Computed values

1. Fm-3m GeTe(100) on I4/mmm SnF4(001): r²SCAN+rVV10 with HSE06 band edges VBO (GeTe − SnF₄) 5.38 eV, CBO (GeTe − SnF₄) 0.12 eV
2. SiC₂N₄(100)/Ag₃PS₄(100) interface: r²SCAN+rVV10 interface separation energy 1.19 J/m^2, minimum interfacial distance 2.17 Å, interface dipole barrier 1.37 eV
3. trigonal barium cerium manganese oxide (Ba₃CeMn₂O₉) [P3̄m1]: r²SCAN+U n(Ba 5p) per atom summed over filled states 5.9, barium 5p band centre (filled states only, valence band top at zero) -10.33 eV, n(Ce 5d) per atom summed over filled states 1.7, cerium 5d band centre (filled states only, valence band top at zero) -3.04 eV, n(Ce 4f) per atom summed over filled states 0.9, cerium 4f band centre (filled states only, valence band top at zero) -1.74 eV
4. trigonal nickel aluminum silicide (NiAl₂Si) [P3̄m1]: DFT-r2SCAN Ni–Si nearest-neighbor distance 2.26 Å, Ni–Al nearest-neighbor distance 2.44 Å
5. monoclinic AgPdO(AsO₄) [C2/c]: DFT-r2SCAN modulus of rigidity (G) 36.4 GPa, modulus of elasticity in tension 98.3 GPa, Poisson's ratio 0.35, mass density 6.24 g/cm^3, bulk modulus −V(∂P/∂V) 105 GPa, universal elastic anisotropy index 1.8
6. hexagonal KGeBi [P6₃mc]: DFT-r2SCAN ΔEf -0.24 eV atom⁻¹
7. trigonal SrCaPCl [P3m1]: DFT-PBEsol (remark: doubtful) hole effective mass (harmonic mean over directions) 1.340 mₑ
8. Mg(101̄0)/NbAs(001) interface: r²SCAN+rVV10 minimum interfacial distance 2.68 Å
9. UBe13 [Fm-3c]: DFT-r2SCAN (remark: metallic, and in good metals electrons carry most of the heat) B/G 0.85, compressional wave velocity 8.18 km/s, transverse speed of sound 5.54 km/s, average sound velocity 6.05 km/s, T_Debye 849 K, κL,min 2.4 W/m·K
10. triclinic titanium niobium oxide (TiNbO₄) [P1̄]: r²SCAN+U magnitude of the Nb quadrupole coupling constant 59.0 MHz, max. NQR freq. (Nb) 9.81 MHz
11. tetragonal rubidium thallium chloride (Rb₃TlCl₄) [I4/mmm], +3% (100) biaxial strain: DFT-PBEsol lowest Γ-point phonon frequency excluding acoustic modes (imaginary reported as negative) -41.21 cm-1, ⟨ε∞⟩ 2.790, directionally averaged long-wavelength refractive index 1.670
12. cubic sodium indium gallium fluoride (NaIn₂GaF₆) [Fm3̄m]: r²SCAN+SOC magnitude of the valence-band spin splitting 0.00 meV, linear spin-splitting coefficient for holes 0.00 eV Å, conduction-band spin splitting 0.00 meV, conduction-band spin-splitting coefficient α 0.00 eV Å
13. CdP₂(100)/GaP(110) interface: r²SCAN+rVV10 interface separation energy 1.04 J/m^2, minimum interfacial distance 2.43 Å, interface dipole barrier -0.82 eV
14. monoclinic rubidium hydride (RbH₅) [C2/m]: DFT-r2SCAN average Bader volume per Rb atom 27.8 Å^3, average Bader volume per H atom 9.8 Å^3
15. B4 MgS: DFT-r2SCAN mass density 2.06 g/cm^3, energy relative to competing phases 23 meV/atom, energy of cohesion 3.99 eV atom⁻¹ [observed: MgS (Fm-3m): cohesive energy = 739 kJ/mol (heats of formation); MgS (cubic, Fm-3m): density = 2.68 g/cm³ (theoretical density)]
16. orthorhombic lithium thallium plutonium sulfide (LiTlPu₂S₄) [Cmcm]: DFT-r2SCAN electron band mass 5.40 mₑ
17. tetragonal Mn₂Co₅SiB₂ [P4/mbm], (100)-oriented surface: DFT-r2SCAN specific surface energy 2.64 J/m^2
18. orthorhombic La-Au-Zn compound La₃Au₄Zn₂ [Amm2]: DFT-r2SCAN density of electronic states at εF 0.64 per eV per atom
19. tetragonal Pd-Au-In compound PdAuIn₂ [P4/mmm], at 5 gigapascals: vdW-DF3-opt2 average volume per atom 18.0 Å³/atom
20. orthorhombic lanthanum copper aluminum sulfide (La₂CuAlS₅) [Cmc2₁], hole transport: r²SCAN+SOC thermopower S with 1e+18 carriers/cm³ at 300 K 519 uV/K, thermopower S with 1e+19 carriers/cm³ at 300 K 323 uV/K, thermopower S with 1e+20 carriers/cm³ at 300 K 146 uV/K, thermopower S with 1e+21 carriers/cm³ at 300 K 59 uV/K
21. Cr7Sn [Pm-3]: TM average volume per atom 12.5 Å³/atom
22. BaF₂(111)/WSi₂(110) interface: r²SCAN+rVV10 (remark: an idealized interface; this method failed its lab check) inverse interfacial capacitance density in the static limit 0.2 m²/F, relaxed-ion EOT penalty 0.1 Å
23. monoclinic C₈H₁₈Cu₂I₂N₂ [P2₁/c]: r²SCAN+rVV10 magnitude of the Cu quadrupole coupling constant 55.1 MHz, max. NQR freq. (Cu) 29.6 MHz, principal EFG component Vzz at the I site 34.9 ×10²¹ V/m², ηQ(I) 0.24, magnitude of the I quadrupole coupling constant 581 MHz, max. NQR freq. (I) 172 MHz
24. triclinic C₁₀H₂₁Cl₂N₃OPt [P1̄]: r²SCAN+rVV10 shifted to the HSE06 gap n(0) 1.71, electronic contribution to the dielectric constant 2.91, refractive index at 589 nm 1.73, birefringence Δn at long wavelengths 0.080, birefringence (λ = 589 nm) 0.087, Abbe number Vd 45